Computed values

| Crystal | Space group | System | Method | Remark | Result |
|---|---|---|---|---|---|
| CuMgY | P-62m | - | r²SCAN | - | Mg–Cu nearest-neighbor distance 2.69 angstrom; Y–Cu nearest-neighbor distance 3.01 angstrom |
| FeBiBa2Se5 | Pnma | (Ba_Bi + Bi_Ba) defect complex, charge: 0 | r2SCAN+rVV10 | - | formation energy of a pair of neighbouring anti-site defects 1.37 eV |
| GeS2 | I-42d | under uniaxial strain of -2.4% in the [110] direction | GGA-PBEsol | - | lowest optical phonon frequency at Γ (imaginary shown as negative) 88.09 cm^-1 |
| Co5PtCu | I4mm | - | GGA-PBEsol | - | N(E) within ~0.2 eV of EF 1.009 states/eV per atom; spin polarization near the Fermi level -66.85 %; largest single-site spin moment (m_max) 1.706 μB |
| CuAu2Ta | P4/mmm | - | EAM (force field) | doubtful: it relaxed to a cell whose proportions differ from the given one's by over 8% | V/N 16.4 Å^3/atom |
| LiAcO(TeO3) | P21/m | - | r²SCAN | - | hole effective mass at 2° from [101] 0.57 m0; hole effective mass at 12° from [10−1] 12 m0; b-axis hole mass mh,b 14 m0 |
| Pt6RhFe | P4/mmm | - | r²SCAN | - | product of resistivity and electron mean free path along the least favourable axis 7.78 ×10⁻¹⁶ Ω m²; transport spin polarization 24 % |
| RuSrO4 | Pbcm | - | r²SCAN | - | ρ_calc 5.67 g/cc; atomisation energy per atom 5.01 eV/atom; DOS at the Fermi level 0.316 per eV per atom |
| Ca2La3Sn3 | P63/mcm | - | r²SCAN | metallic, and in good metals electrons carry most of the heat | K/G 1.45; vl 4.03 km s⁻¹; transverse wave speed cT 2.41 km s⁻¹; average elastic wave velocity vm 2.67 km s⁻¹; ΘD 247 K; lower limit of lattice thermal conductivity 0.47 W/m·K |
| CuAgS2 | Pmmm | - | r²SCAN | - | EFG tensor eigenvalue Vzz for S 4.44 ×10²¹ V/m²; asymmetry parameter of the electric field gradient at S 0.60; S quadrupolar coupling magnitude 7.45 MHz; highest S NQR frequency 3.94 MHz |
| PuCoSrO6 | P-31c | - | r2SCAN+U | - | energy above hull (E_hull) 75 meV/atom; ρ_calc 6.47 g/cc; ΔEf with SOC -2.417 eV/atom |
| Mn4Ti2Ge3C3 | C2/c | - | r²SCAN | - | N_3d(EF) of Ti in states/(eV·Ti atom) 0.45; N_3d(EF) of Mn in states/(eV·Mn atom) 0.39; N_4s(EF) of Ge in states/(eV·Ge atom) 0.030; N_4p(EF) of Ge in states/(eV·Ge atom) 0.14; N_2p(EF) of C in states/(eV·C atom) 0.072 |
| Rb2NiAuO4 | Amm2 | - | r²SCAN | - | incompressibility 35 GPa |
| L12 Pt3Mn | Pm-3m | - | phonons alone in PBEsol, with the spins held in order, at 300 K | - | phonon-limited electron MFP at 300 K 14.0 nm; resistivity due to electron-phonon scattering at 300 K 7.65 uOhm cm |
| Hg3OsSc4 | P4/mmm | - | r²SCAN | - | unscreened Drude plasma energy 4.54 eV; lowest principal unscreened plasma frequency 4.47 eV; lowest plasmon energy 12.84 eV; solar absorptivity of the opaque material 48 %; VLT (10 nm film) 26 %; hyperbolic window width 0.00 eV |
| diamond cubic Si | - | carbon interstitial paired with a substitutional tellurium impurity (C_i–Te_Si) | HSE06 | - | Eb (p-type limit, EF = Ev, isolated defects minus complex) 0.54 eV |